Compound  Space group  System  Method  Remark  Result
alpha-Al2O3  R-3c  C on Al's site next to a vacancy of O  DFT-HSE06  C_Al–v_O(-2) can rearrange into a lower defect; C_Al–v_O can rearrange into a lower defect  metastable transition level above valence band (-2/-3) 7.06 eV; metastable transition level below conduction band (-2/-3) 1.05 eV
orthorhombic hafnium oxide (HfO₂)  Pca2₁, orthorhombic  point defect V(Hf)  PBE0  v_Hf(-4) may not be converged; v_Hf can rearrange into a lower defect  metastable transition level above valence band (-3/-4) 2.25 eV
wurtzite ZnO  P63mc  Al on Zn's site next to Sn on Zn's site  DFT-HSE06  -  metastable transition level above valence band (+3/+2) 2.10 eV; metastable transition level below conduction band (+3/+2) 0.43 eV; metastable transition level above valence band (+2/+1) 1.92 eV; metastable transition level below conduction band (+2/+1) 0.61 eV
alpha-quartz GeO2  P3121  F on O's site next to a vacancy of Ge  DFT-HSE06  F_O–v_Ge can rearrange into a lower defect  metastable transition level above valence band (-1/-2) 4.68 eV; metastable transition level below conduction band (-1/-2) 0.79 eV
beta-Ga₂O₃  C2/m, monoclinic  Zr(Ga)–N(O)  DFT-HSE06  N_O–Zr_Ga(+5) may not be converged; the host may rearrange around N_O–Zr_Ga(+5)  metastable transition level above valence band (+5/+4) 0.74 eV; metastable transition level below conduction band (+5/+4) 3.44 eV
beta-Si₃N₄  P6₃/m, hexagonal  Mg(Si)–C(Si)  DFT-HSE06  some electrons of C_Si–Mg_Si(-4) may be the host's own; C_Si–Mg_Si(-4) may not be converged  metastable transition level above valence band (-3/-4) 4.98 eV; metastable transition level below conduction band (-3/-4) 0.80 eV
zinc-blende SiGe  -  Hᵢ–Sn(Ge), an ordered alloy  DFT-HSE06  -  metastable transition level above valence band (0/-1) 0.38 eV; metastable transition level below conduction band (0/-1) 0.71 eV
low quartz (SiO₂)  -  point defect Kᵢ  DFT-HSE06  -  metastable transition level above valence band (+1/0) 7.47 eV; metastable transition level below conduction band (+1/0) 0.31 eV
HfZrO4  Pc  Ga on Hf's site next to Ta on Hf's site, an ordered alloy  PBE0  some electrons of Ga_Hf–Ta_Hf(-4) may be the host's own; the host may rearrange around Ga_Hf–Ta_Hf(-4)  metastable transition level above valence band (-3/-4) 5.68 eV
zinc-blende ZnS  -  V(Zn)–Na(Zn)  DFT-HSE06  Na_Zn–v_Zn can rearrange into a lower defect  metastable transition level above valence band (-1/-2) 1.89 eV; metastable transition level below conduction band (-1/-2) 1.49 eV; metastable transition level above valence band (-2/-3) 1.83 eV; metastable transition level below conduction band (-2/-3) 1.54 eV
tetragonal ZrSiO₄  I4₁/amd, tetragonal  N(O)–Al(Si)  DFT-HSE06  Al_Si–N_O(+4) has rearranged away from the named sites  metastable transition level above valence band (+5/+4) 0.31 eV; metastable transition level below conduction band (+5/+4) 6.14 eV
wurtzite AlN  P63mc  Zn on Al's site next to interstitial H  DFT-HSE06  -  metastable transition level above valence band (0/-1) 5.27 eV; metastable transition level below conduction band (0/-1) 0.33 eV; metastable transition level above valence band (-1/-2) 2.88 eV; metastable transition level below conduction band (-1/-2) 2.72 eV
zinc-blende GaAs  -  Se(As)–O(As)  DFT-r2SCAN  the host may rearrange around O_As–Se_As(0)  metastable transition level above valence band (+1/0) -0.06 eV